At the r2SCAN+U level, LiFeInF6 (P42nm) shows a magnetic moment of 0.00 μB per formula unit.
According to r2SCAN+U, NaNiF4 (Cmc2_1, orthorhombic) has a magnetic moment of 0.00 μB per formula unit.
According to r²SCAN, Li7Rh (Fm-3m, cubic) has a magnetic moment of 0.00 μB per formula unit.
According to HSE, MnPt4CoNi3 (Imm2, orthorhombic) (remark: another spin order may be lower) has a magnetic moment of 10.18 μB per formula unit.